First-principles data

We ran HSE06 + spin-orbit coupling on InAs0.25P0.75/In0.5625Ga0.4375Sb on Al0.25Ga0.75Sb(001) and found that its conduction band offset E_c(In₀.₅₆₂₅Ga₀.₄₃₇₅Sb) − E_c(InAs₀.₂₅P₀.₇₅) is 0.408 eV, its valence band offset E_v(InAs₀.₂₅P₀.₇₅) − E_v(In₀.₅₆₂₅Ga₀.₄₃₇₅Sb) is -0.894 eV, its theoretical energy gap of InAs₀.₂₅P₀.₇₅ is 0.740 eV and its theoretical energy gap of In₀.₅₆₂₅Ga₀.₄₃₇₅Sb is 0.254 eV. When the Cd₀.₇₅Mg₀.₂₅S₀.₅₆₂₅Te₀.₄₃₇₅–Hg₀.₆₈₇₅Cd₀.₃₁₂₅S₀.₅₆₂₅Se₀.₄₃₇₅ heterointerface on a (001) CdS₀.₅₆₂₅Se₀.₄₃₇₅ substrate is calculated with HSE06 + spin-orbit coupling, the conduction band offset E_c(Hg₀.₆₈₇₅Cd₀.₃₁₂₅S₀.₅₆₂₅Se₀.₄₃₇₅) − E_c(Cd₀.₇₅Mg₀.₂₅S₀.₅₆₂₅Te₀.₄₃₇₅) is -1.237 eV, the valence band offset E_v(Cd₀.₇₅Mg₀.₂₅S₀.₅₆₂₅Te₀.₄₃₇₅) − E_v(Hg₀.₆₈₇₅Cd₀.₃₁₂₅S₀.₅₆₂₅Se₀.₄₃₇₅) is 0.237 eV, the theoretical energy gap of Cd₀.₇₅Mg₀.₂₅S₀.₅₆₂₅Te₀.₄₃₇₅ is 1.527 eV and the theoretical energy gap of Hg₀.₆₈₇₅Cd₀.₃₁₂₅S₀.₅₆₂₅Se₀.₄₃₇₅ is 0.527 eV.